Simulation summary

| compound | space group | functional | result |
|---|---|---|---|
| Ba3PbTa2O9 | P-3m1 | DFT (PBEsol) | minimum optical phonon frequency ω<sub>min</sub> at the Γ point (imaginary modes negative) -111.9 cm⁻¹; mean high-frequency relative permittivity 5.128; polarization-averaged long-wavelength refractive index 2.264; double refraction (n<sub>e</sub> − n<sub>o</sub>) -0.050 |
| hexagonal Ti-Ni compound TiNi<sub>7</sub> | P-6m2, No. 187 | PET-OMat-S (machine-learned potential) | minimum optical phonon frequency ω<sub>min</sub> at the Γ point (imaginary modes negative) 129.8 cm⁻¹ |